Simulation summary

Q: What does r²SCAN give for monoclinic AgSCN (silver thiocyanate) in C2/c?
A: The wavenumber ν̃ of the most intense IR line is 2177 cm^-1, the band strength A of the most intense IR absorption is 607 km/mol, the ΣI_IR is 1112 km/mol and the wavenumber of the highest-lying longitudinal polar phonon is 2196 cm^-1.

Task: estimate the r²SCAN result for monoclinic Hg₃O₂Cl₂ in P2₁/c.
Answer: wavenumber ν̃ of the most intense IR line 531 cm^-1, band strength A of the most intense IR absorption 509 km/mol, ΣI_IR 2468 km/mol and wavenumber of the highest-lying longitudinal polar phonon 565 cm^-1

Q: What does r²SCAN give for orthorhombic NaH₂PO₄·H₂O in Pna2₁?
A: The wavenumber ν̃ of the most intense IR line is 2829 cm^-1, the band strength A of the most intense IR absorption is 1966 km/mol, the ΣI_IR is 11710 km/mol and the wavenumber of the highest-lying longitudinal polar phonon is 3655 cm^-1.

Q: What does r2SCAN+U and HSE06 give for CaBiCoO5 in P21/c?
A: The wavenumber ν̃ of the most intense IR line is 429 cm^-1, the band strength A of the most intense IR absorption is 982 km/mol, the ΣI_IR is 5523 km/mol and the wavenumber of the highest-lying longitudinal polar phonon is 702 cm^-1.

Q: What does r2SCAN+rVV10 and r2SCAN give for AgScTe2 in P-3m1?
A: The wavenumber ν̃ of the most intense IR line is 164 cm^-1, the band strength A of the most intense IR absorption is 1240 km/mol, the ΣI_IR is 1559 km/mol and the wavenumber of the highest-lying longitudinal polar phonon is 250 cm^-1.

Q: What does r2SCAN+U and HSE06 give for rhombohedral InCrF₆ in R3̄?
A: The wavenumber ν̃ of the most intense IR line is 536 cm^-1, the band strength A of the most intense IR absorption is 1203 km/mol, the ΣI_IR is 2490 km/mol and the wavenumber of the highest-lying longitudinal polar phonon is 669 cm^-1.

Task: estimate the r²SCAN result for orthorhombic CaY₂O₄ in Cmcm.
Answer: wavenumber ν̃ of the most intense IR line 275 cm^-1, band strength A of the most intense IR absorption 2071 km/mol, ΣI_IR 5978 km/mol and wavenumber of the highest-lying longitudinal polar phonon 615 cm^-1

Task: estimate the r²SCAN result for tetragonal BaMg₂V₂O₈ in I4₁/acd.
Answer: wavenumber ν̃ of the most intense IR line 788 cm^-1, band strength A of the most intense IR absorption 2913 km/mol, ΣI_IR 9553 km/mol and wavenumber of the highest-lying longitudinal polar phonon 927 cm^-1

Q: What does r2SCAN and HSE06 give for KMnP in P4/nmm?
A: The wavenumber ν̃ of the most intense IR line is 269 cm^-1, the band strength A of the most intense IR absorption is 546 km/mol, the ΣI_IR is 691 km/mol and the wavenumber of the highest-lying longitudinal polar phonon is 319 cm^-1.

Task: estimate the r2SCAN+rVV10 and r2SCAN result for tetragonal Cs₂HgPdCl₆ in I4/mmm.
Answer: wavenumber ν̃ of the most intense IR line 314 cm^-1, band strength A of the most intense IR absorption 554 km/mol, ΣI_IR 981 km/mol and wavenumber of the highest-lying longitudinal polar phonon 339 cm^-1

Q: What does r²SCAN give for orthorhombic CdZnS₂ in Pmc2₁?
A: The wavenumber ν̃ of the most intense IR line is 243 cm^-1, the band strength A of the most intense IR absorption is 345 km/mol, the ΣI_IR is 1096 km/mol and the wavenumber of the highest-lying longitudinal polar phonon is 333 cm^-1.

Task: estimate the r2SCAN+U and PBEsol+U result for monoclinic CoAl₄B₂O₁₀ in P2₁/c.
Answer: wavenumber ν̃ of the most intense IR line 1043 cm^-1, band strength A of the most intense IR absorption 1928 km/mol, ΣI_IR 14049 km/mol and wavenumber of the highest-lying longitudinal polar phonon 1174 cm^-1

Task: estimate the r²SCAN result for SrMg5P4 in P-3m1.
Answer: wavenumber ν̃ of the most intense IR line 317 cm^-1, band strength A of the most intense IR absorption 2069 km/mol, ΣI_IR 5922 km/mol and wavenumber of the highest-lying longitudinal polar phonon 400 cm^-1

Task: estimate the r2SCAN and HSE06 result for trigonal SrIrTeO₆ in P312.
Answer: wavenumber ν̃ of the most intense IR line 477 cm^-1, band strength A of the most intense IR absorption 3140 km/mol, ΣI_IR 5082 km/mol and wavenumber of the highest-lying longitudinal polar phonon 689 cm^-1

Task: estimate the r²SCAN result for hexagonal Cs₂Pt (cesium platinide) in P6₃/mmc.
Answer: wavenumber ν̃ of the most intense IR line 44 cm^-1, band strength A of the most intense IR absorption 99.4 km/mol, ΣI_IR 155 km/mol and wavenumber of the highest-lying longitudinal polar phonon 86 cm^-1

Task: estimate the r²SCAN result for rhombohedral AgBiS₂ (silver bismuth sulfide) in R3̄m.
Answer: wavenumber ν̃ of the most intense IR line 85 cm^-1, band strength A of the most intense IR absorption 2385 km/mol, ΣI_IR 2989 km/mol and wavenumber of the highest-lying longitudinal polar phonon 235 cm^-1

Q: What does r²SCAN give for monoclinic BaBOF₃ in P2₁/c?
A: The wavenumber ν̃ of the most intense IR line is 1080 cm^-1, the band strength A of the most intense IR absorption is 828 km/mol, the ΣI_IR is 2980 km/mol and the wavenumber of the highest-lying longitudinal polar phonon is 1236 cm^-1.

Task: estimate the r²SCAN result for Sr2Ge3O8 in C2/m.
Answer: wavenumber ν̃ of the most intense IR line 362 cm^-1, band strength A of the most intense IR absorption 2132 km/mol, ΣI_IR 8330 km/mol and wavenumber of the highest-lying longitudinal polar phonon 737 cm^-1

Q: What does r²SCAN give for monoclinic Na₃Y(BO₃)₂ in P2₁/c?
A: The wavenumber ν̃ of the most intense IR line is 1213 cm^-1, the band strength A of the most intense IR absorption is 1616 km/mol, the ΣI_IR is 7492 km/mol and the wavenumber of the highest-lying longitudinal polar phonon is 1420 cm^-1.

Task: estimate the r²SCAN result for Li3RhH4 in Cmcm.
Answer: wavenumber ν̃ of the most intense IR line 1565 cm^-1, band strength A of the most intense IR absorption 1960 km/mol, ΣI_IR 6038 km/mol and wavenumber of the highest-lying longitudinal polar phonon 1903 cm^-1

Q: What does r²SCAN give for BaSrCu2S2F2 in P4mm?
A: The wavenumber ν̃ of the most intense IR line is 152 cm^-1, the band strength A of the most intense IR absorption is 819 km/mol, the ΣI_IR is 2174 km/mol and the wavenumber of the highest-lying longitudinal polar phonon is 387 cm^-1.

Q: What does r2SCAN+U give for Zn2Mo3O8 in P63mc?
A: The wavenumber ν̃ of the most intense IR line is 439 cm^-1, the band strength A of the most intense IR absorption is 2343 km/mol, the ΣI_IR is 9397 km/mol and the wavenumber of the highest-lying longitudinal polar phonon is 846 cm^-1.

Q: What does r2SCAN and HSE06 give for tetragonal Cu₂MnTiS₄ in I4̄2m?
A: The wavenumber ν̃ of the most intense IR line is 400 cm^-1, the band strength A of the most intense IR absorption is 1454 km/mol, the ΣI_IR is 3041 km/mol and the wavenumber of the highest-lying longitudinal polar phonon is 447 cm^-1.

Q: What does r²SCAN give for trigonal SrSnWO₆ in P3̄1c?
A: The wavenumber ν̃ of the most intense IR line is 473 cm^-1, the band strength A of the most intense IR absorption is 3467 km/mol, the ΣI_IR is 8446 km/mol and the wavenumber of the highest-lying longitudinal polar phonon is 715 cm^-1.

Task: estimate the r2SCAN and HSE06 result for trigonal KCoAu₃(CN)₆ in P312.
Answer: wavenumber ν̃ of the most intense IR line 2193 cm^-1, band strength A of the most intense IR absorption 892 km/mol, ΣI_IR 2106 km/mol and wavenumber of the highest-lying longitudinal polar phonon 2213 cm^-1

Task: estimate the r²SCAN result for rhombohedral Ba₂LaSbO₆ in R3̄.
Answer: wavenumber ν̃ of the most intense IR line 577 cm^-1, band strength A of the most intense IR absorption 2145 km/mol, ΣI_IR 8544 km/mol and wavenumber of the highest-lying longitudinal polar phonon 680 cm^-1

Q: What does r²SCAN give for rhombohedral Sr₃TbRhO₆ in R3̄c?
A: The wavenumber ν̃ of the most intense IR line is 483 cm^-1, the band strength A of the most intense IR absorption is 1535 km/mol, the ΣI_IR is 6488 km/mol and the wavenumber of the highest-lying longitudinal polar phonon is 595 cm^-1.